DFT results

DFT-r2SCAN gives Y₃O₃S in R-3 (temp. 300 K) a κ_lat (a axis) of 14 W/(m·K), a κ_L,b of 14 W/(m·K) and a κ_ph ∥ c of 8.8 W/(m·K).
r2SCAN+rVV10 with HSE06 band edges gives a platinum-site vacancy (V(Pt)) in platinum(IV) sulfide (PtS₂) in R-3m (under the most favorable growth conditions for the defect) a formation energy at the VBM for charge state +2 of 2.71 eV, a formation energy at the VBM for charge state +1 of 2.35 eV, a formation energy at the VBM for charge state 0 of 2.87 eV, a formation energy at the VBM for charge state -1 of 4.51 eV, a formation energy at the VBM for charge state -2 of 6.31 eV and a formation energy at the VBM for charge state -3 of 8.71 eV.
r2SCAN+rVV10 gives Hg₂In₂Cl₃ in P-1 a calculated E_gap of 0.00 eV.
DFT-HSE06 gives YMn₂O₅ in Pbam an electronic contribution to the dielectric constant of 5.26, a n of 2.29, a Δn of 0.304, a sub-gap reflectivity R of 0.154 and an electronic polarisability of 12.3 Å³ per formula unit.